First-principles data

Within r2SCAN, SrRhZnGe2 (I-4m2) is found to have an electrons per atom (filled shells, Ge 4p) of 3.4 and a band centre from the Fermi level (filled shells, Ge 4p) of -3.02 eV. Pb2CuPuO8 (C2/m) was studied in r2SCAN+U, where its electrons per atom (filled shells, Pu 6d) equals 1.6, its band centre from the valence band top (filled shells, Pu 6d) equals -3.96 eV, its electrons per atom (filled shells, Pu 5f) equals 4.8, its band centre from the valence band top (filled shells, Pu 5f) equals -1.85 eV, its electrons per atom (filled shells, O 2p) equals 4.7 and its band centre from the valence band top (filled shells, O 2p) equals -2.79 eV. Within r2SCAN, La2MgPd3Si4 (P-4m2) is found to have an electrons per atom (filled shells, La 5d) of 2.3, a band centre from the Fermi level (filled shells, La 5d) of -2.52 eV, an electrons per atom (filled shells, La 4f) of 0.2, a band centre from the Fermi level (filled shells, La 4f) of -1.80 eV, an electrons per atom (filled shells, Pd 4d) of 9.2 and a band centre from the Fermi level (filled shells, Pd 4d) of -3.92 eV. LiTl(CO3)2 (R-3) was studied in r2SCAN, where its electrons per atom (filled shells, Tl 6s) equals 0.8, its band centre from the valence band top (filled shells, Tl 6s) equals -5.95 eV, its electrons per atom (filled shells, Tl 6p) equals 0.8, its band centre from the valence band top (filled shells, Tl 6p) equals -4.96 eV, its electrons per atom (filled shells, C 2p) equals 1.4 and its band centre from the valence band top (filled shells, C 2p) equals -5.98 eV. Within r2SCAN, ScAg2Zn2 (Cm) is found to have an electrons per atom (filled shells, Sc 3d) of 2.2, a band centre from the Fermi level (filled shells, Sc 3d) of -1.92 eV, an electrons per atom (filled shells, Ag 4d) of 9.8, a band centre from the Fermi level (filled shells, Ag 4d) of -5.33 eV, an electrons per atom (filled shells, Zn 3d) of 10 and a band centre from the Fermi level (filled shells, Zn 3d) of -7.66 eV. HgCd2O3 (R-3m) was studied in r2SCAN, where its electrons per atom (filled shells, Hg 5d) equals 9.6, its band centre from the valence band top (filled shells, Hg 5d) equals -6.91 eV, its electrons per atom (filled shells, Cd 4d) equals 9.9, its band centre from the valence band top (filled shells, Cd 4d) equals -6.52 eV, its electrons per atom (filled shells, O 2p) equals 5.2 and its band centre from the valence band top (filled shells, O 2p) equals -2.39 eV. Within r2SCAN+rVV10, C15H13N5O (P-1) is found to have an electrons per atom (filled shells, N 2p) of 3.3 and a band centre from the valence band top (filled shells, N 2p) of -4.40 eV. Ba3Pd2Bi7 (Cmmm) was studied in r2SCAN+rVV10, where its electrons per atom (filled shells, Ba 5p) equals 6.0, its band centre from the Fermi level (filled shells, Ba 5p) equals -14.06 eV, its electrons per atom (filled shells, Pd 4d) equals 9.4, its band centre from the Fermi level (filled shells, Pd 4d) equals -3.26 eV, its electrons per atom (filled shells, Bi 6s) equals 1.9 and its band centre from the Fermi level (filled shells, Bi 6s) equals -10.98 eV. Within r2SCAN, La6Ir2In (C2/m) is found to have an electrons per atom (filled shells, In 5s) of 1.3, a band centre from the Fermi level (filled shells, In 5s) of -5.20 eV, an electrons per atom (filled shells, In 5p) of 2.2 and a band centre from the Fermi level (filled shells, In 5p) of -1.11 eV. Within r2SCAN, YFeAl (Amm2) is found to have an electrons per atom (filled shells, Y 4d) of 2.2, a band centre from the Fermi level (filled shells, Y 4d) of -1.86 eV, an electrons per atom (filled shells, Fe 3d) of 6.7, a band centre from the Fermi level (filled shells, Fe 3d) of -2.46 eV, an electrons per atom (filled shells, Al 3p) of 2.5 and a band centre from the Fermi level (filled shells, Al 3p) of -2.65 eV. Within r2SCAN, V4FeRu3 (Pmmm) is found to have an electrons per atom (filled shells, V 3d) of 3.8, a band centre from the Fermi level (filled shells, V 3d) of -2.57 eV, an electrons per atom (filled shells, Fe 3d) of 6.7, a band centre from the Fermi level (filled shells, Fe 3d) of -2.82 eV, an electrons per atom (filled shells, Ru 4d) of 7.3 and a band centre from the Fermi level (filled shells, Ru 4d) of -3.60 eV. InRuO4 (P2_1/c) was studied in r2SCAN, where its electrons per atom (filled shells, O 2p) equals 4.8 and its band centre from the valence band top (filled shells, O 2p) equals -3.20 eV. Within r2SCAN, Y3Al (Immm) is found to have an electrons per atom (filled shells, Y 4d) of 2.1, a band centre from the Fermi level (filled shells, Y 4d) of -1.16 eV, an electrons per atom (filled shells, Al 3p) of 2.4 and a band centre from the Fermi level (filled shells, Al 3p) of -1.77 eV. Within r2SCAN, LaFe2GeP (I4mm) is found to have an electrons per atom (filled shells, Ge 4s) of 1.4, a band centre from the Fermi level (filled shells, Ge 4s) of -9.07 eV, an electrons per atom (filled shells, Ge 4p) of 3.1, a band centre from the Fermi level (filled shells, Ge 4p) of -3.00 eV, an electrons per atom (filled shells, P 3p) of 3.8 and a band centre from the Fermi level (filled shells, P 3p) of -4.29 eV. FrPbSn (P4/nmm) was studied in r2SCAN, where its electrons per atom (filled shells, Sn 5p) equals 2.9 and its band centre from the Fermi level (filled shells, Sn 5p) equals -1.93 eV. Within r2SCAN, VRhPt2 (Amm2) is found to have an electrons per atom (filled shells, V 3d) of 3.8, a band centre from the Fermi level (filled shells, V 3d) of -2.48 eV, an electrons per atom (filled shells, Rh 4d) of 8.2, a band centre from the Fermi level (filled shells, Rh 4d) of -3.04 eV, an electrons per atom (filled shells, Pt 5d) of 8.9 and a band centre from the Fermi level (filled shells, Pt 5d) of -4.16 eV. YPSe (Pnma) was studied in r2SCAN, where its electrons per atom (filled shells, Y 4d) equals 2.0, its electrons per atom (filled shells, P 3p) equals 3.5, its electrons per atom (filled shells, Se 4p) equals 4.6 and its band centre from the Fermi level (filled shells, Se 4p) equals -2.49 eV. Eu3VO5(OH)3 (P2_1/m) was studied in r2SCAN, where its electrons per atom (filled shells, O 2p) equals 4.8, its band centre from the Fermi level (filled shells, O 2p) equals -4.02 eV, its electrons per atom (filled shells, H 1s) equals 0.3 and its band centre from the Fermi level (filled shells, H 1s) equals -7.12 eV. Rb2Pu(BO3)2 (R-3m) was studied in r2SCAN+U, where its electrons per atom (filled shells, Rb 4p) equals 5.9, its band centre from the valence band top (filled shells, Rb 4p) equals -9.86 eV, its electrons per atom (filled shells, Pu 6d) equals 1.5, its band centre from the valence band top (filled shells, Pu 6d) equals -4.09 eV, its electrons per atom (filled shells, Pu 5f) equals 4.7 and its band centre from the valence band top (filled shells, Pu 5f) equals -1.54 eV. InNbO4 (Pnc2) was studied in r2SCAN, where its electrons per atom (filled shells, O 2p) equals 4.9 and its band centre from the valence band top (filled shells, O 2p) equals -2.14 eV. Within r2SCAN+rVV10, BaP (P-62m) is found to have an electrons per atom (filled shells, Ba 5p) of 6.0, a band centre from the valence band top (filled shells, Ba 5p) of -13.14 eV, an electrons per atom (filled shells, P 3p) of 4.5 and a band centre from the valence band top (filled shells, P 3p) of -1.76 eV. CaMg4Pd15 (P4/mmm) was studied in r2SCAN, where its electrons per atom (filled shells, Pd 4d) equals 9.5 and its band centre from the Fermi level (filled shells, Pd 4d) equals -2.51 eV. Within r2SCAN, SrLa2Ir (R3m) is found to have an electrons per atom (filled shells, La 5d) of 2.1, a band centre from the Fermi level (filled shells, La 5d) of -2.07 eV, an electrons per atom (filled shells, La 4f) of 0.2, a band centre from the Fermi level (filled shells, La 4f) of -2.39 eV, an electrons per atom (filled shells, Ir 5d) of 8.0 and a band centre from the Fermi level (filled shells, Ir 5d) of -2.80 eV. Within r2SCAN, Ni5CuSi3 (P6_3/mcm) is found to have an electrons per atom (filled shells, Ni 3d) of 8.9, a band centre from the Fermi level (filled shells, Ni 3d) of -2.47 eV, an electrons per atom (filled shells, Cu 3d) of 9.7, a band centre from the Fermi level (filled shells, Cu 3d) of -3.69 eV, an electrons per atom (filled shells, Si 3p) of 3.1 and a band centre from the Fermi level (filled shells, Si 3p) of -5.01 eV. Within r2SCAN, La2Pt6ZnB (R-3m) is found to have an electrons per atom (filled shells, Zn 3d) of 9.9, a band centre from the Fermi level (filled shells, Zn 3d) of -7.33 eV, an electrons per atom (filled shells, B 2p) of 2.7 and a band centre from the Fermi level (filled shells, B 2p) of -5.18 eV. Within r2SCAN, Y2Pd4AlSn (P-3m1) is found to have an electrons per atom (filled shells, Sn 5s) of 1.3, a band centre from the Fermi level (filled shells, Sn 5s) of -8.00 eV, an electrons per atom (filled shells, Sn 5p) of 2.9 and a band centre from the Fermi level (filled shells, Sn 5p) of -3.09 eV. Within r2SCAN, BaRh2Ge2 (Fddd) is found to have an electrons per atom (filled shells, Ge 4p) of 2.9 and a band centre from the Fermi level (filled shells, Ge 4p) of -3.41 eV. C30H24O4P2 (P-1) was studied in r2SCAN+rVV10, where its electrons per atom (filled shells, C 2p) equals 2.9, its band centre from the valence band top (filled shells, C 2p) equals -4.15 eV, its electrons per atom (filled shells, H 1s) equals 0.7, its band centre from the valence band top (filled shells, H 1s) equals -5.25 eV, its electrons per atom (filled shells, P 3p) equals 1.6 and its band centre from the valence band top (filled shells, P 3p) equals -5.54 eV. Within r2SCAN, Ho3Ga2 (I4/mcm) is found to have an electrons per atom (filled shells, Ho 5d) of 2.0, a band centre from the Fermi level (filled shells, Ho 5d) of -1.64 eV, an electrons per atom (filled shells, Ga 4s) of 1.1, a band centre from the Fermi level (filled shells, Ga 4s) of -6.13 eV, an electrons per atom (filled shells, Ga 4p) of 2.5 and a band centre from the Fermi level (filled shells, Ga 4p) of -1.54 eV. Within r2SCAN+rVV10, Ba3NbAs4 (Pnma) is found to have an electrons per atom (filled shells, Ba 5p) of 6.0, a band centre from the Fermi level (filled shells, Ba 5p) of -13.58 eV, an electrons per atom (filled shells, Nb 4d) of 4.2, a band centre from the Fermi level (filled shells, Nb 4d) of -2.40 eV, an electrons per atom (filled shells, As 4s) of 1.7 and a band centre from the Fermi level (filled shells, As 4s) of -10.13 eV. CaZrCu4Al2 (P-6m2) was studied in r2SCAN, where its electrons per atom (filled shells, Zr 4d) equals 3.3, its band centre from the Fermi level (filled shells, Zr 4d) equals -2.37 eV, its electrons per atom (filled shells, Cu 3d) equals 9.7, its band centre from the Fermi level (filled shells, Cu 3d) equals -3.39 eV, its electrons per atom (filled shells, Al 3p) equals 2.8 and its band centre from the Fermi level (filled shells, Al 3p) equals -2.74 eV. MgZr2 (Cmcm) was studied in r2SCAN, where its electrons per atom (filled shells, Zr 4d) equals 3.3 and its band centre from the Fermi level (filled shells, Zr 4d) equals -1.34 eV.